Compound  Functional  Result
gold Σ = 11 (113) coincidence-site-lattice boundary containing beryllium  Ours   (PBE)  grain boundary energy -0.116 J m⁻²; W_sep 1.74 J m⁻²; segregation energy ΔE_seg for the least favourably bound solute atom -0.552 eV; grain boundary excess volume per unit area 0.253 Å
Σ5(310) grain boundary in nickel with co-segregated boron and hafnium  VASP (PBEsol)  grain boundary energy -1.15 J m⁻²; GB segregation energy -1.53 eV per solute; embrittlement potency -0.679 eV per solute